AuAgNi8 [P2/m, no. 10] | DFT-HSE06 (remark: doubtful: the cell isn't fully relaxed) | cell volume V (Z = 1) 128.9 Å³ | volume per atom 12.89 Å³
TaSi2C3 [Cmc21, no. 36] | DFT-PBEsol | cell volume V (Z = 4) 269.5 Å³ | volume per atom 11.23 Å³
CuNi [I41/amd, no. 141] | EAM (force field) | cell volume V (8 atoms) 90.71 Å³ | volume per atom 11.34 Å³
Zn2SnGeN4 [Pc] | DFT-PBEsol | cell volume V (16 atoms) 197.4 Å³
TmDy3Li4S8 [R-3m, no. 166] | DFT-r2SCAN | cell volume V (hexagonal axes) 968.6 Å³ | number of atoms in the cell 48
InCdCsTe3 [C2/c, no. 15] | DFT-PBE | cell volume V 4082 Å³ | number of atoms in the cell 96
BiTlF4 [P4/mmm, no. 123] | DFT-HSE06 | cell volume V 107.4 Å³ | number of atoms in the cell 6 | volume per atom 17.91 Å³
ZnHg4Te5 [I-4m2, no. 119] | Stillinger-Weber (force field) | cell volume V 650.9 Å³ | number of formula units Z 2
InOCl [Pmmn, no. 59] | HSE06+D3(BJ) | cell volume V (Z = 2) 113.8 Å³ | volume per atom 18.96 Å³
PbAgRbF6 [P312, no. 149] | optB88-vdW (remark: doubtful: it relaxed to a cell whose proportions differ from the given one's by over 8%) | cell volume V 181.7 Å³ | number of atoms in the cell 9 | volume per atom 20.19 Å³
AlCuTa [P-62m, no. 189] | MS1 | cell volume V 131.4 Å³ | number of atoms in the cell 9 | volume per atom 14.60 Å³
WSn2O5 [P21/c, no. 14] | r2SCAN+rVV10 | cell volume V (64 atoms) 1048 Å³